DFT results

| compound | space group | functional | remark | magnetic moment per formula unit [μB] |
|---|---|---|---|---|
| ScCoSi2 | P63/mmc | r2SCAN | - | 0.00 |
| tetragonal Bi$_{2}$Ge$_{2}$O$_{7}$ | I$\bar{4}$2d | r2SCAN | - | 0.00 |
| tetragonal ZnBeSe$_{2}$ | I$\bar{4}$2d | r2SCANh | - | 0.00 |
| tetragonal CoGe$_{2}$O$_{6}$ | P4$_{2}$/mnm | r2SCAN | - | 0.00 |
| triclinic CrVMoO$_{7}$ | P$\bar{1}$ | r2SCAN+U | - | 0.00 |
| tetragonal Ni$_{11}$Ge$_{3}$S$_{2}$ | I4/mmm | r2SCAN+rVV10 | the magnetic order is undecided | 0.00 |
| double perovskite Ca$_{2}$NiWO$_{6}$ | - | PBEsol | other calculations of this phase find no net moment | 2.0 |
| hexagonal Nb$_{2}$PdAl$_{3}$ | P6$_{3}$/mmc | r2SCAN+rVV10 | - | 0.00 |
| KAlTe2 | I4/mcm | HSE06+D3 | - | 0.00 |
| rhombohedral Hf$_{3}$RhPt$_{3}$ | R$\bar{3}$ | r2SCAN | - | 0.00 |
| tetragonal Li$_{4}$MgNiSn$_{2}$ | P$\bar{4}$m2 | r2SCAN | - | 0.00 |
| triclinic BaLa$_{12}$Sn$_{2}$MoO$_{24}$ | P$\bar{1}$ | r2SCAN | the magnetic order is undecided | 4.0 |
| CdI2-type cobaltous bromide | - | MS2 | in its own antiferromagnetic order | 0.00 |
| cubic PrMgZn$_{2}$ | Fm$\bar{3}$m | r2SCAN | 4f moments left out | 0.00 |
| Ba10CuB5N12 | Imma | r2SCAN+rVV10 | - | 0.00 |
| rhombohedral Y$_{3}$MoO$_{6}$ | R$\bar{3}$ | optB88-vdW | - | 0.00 |
| trigonal AgPb$_{4}$V$_{3}$O$_{12}$ | P$\bar{3}$ | HSE06 | - | 0.00 |
| tetragonal MnCo$_{2}$Tl$_{3}$ | P4/mmm | WC | another spin order may be lower | 5.55 |
| triclinic BaRhF$_{8}$ | P$\bar{1}$ | r2SCAN | - | 3.0 |
| chalcopyrite ZnSnAs2 | I-42d | r2SCAN | - | 0.00 |
| Cs2Ag3 | P-3m1 | PBEsol | - | 0.00 |
| triclinic indium orthovanadate | P$\bar{1}$ | r2SCAN | - | 0.00 |
| tetragonal CoNi$_{2}$ | I4/mmm | r2SCAN | - | 3.26 |
| tetragonal YTaGe | P4/nmm | r2SCAN+rVV10 | - | 0.67 |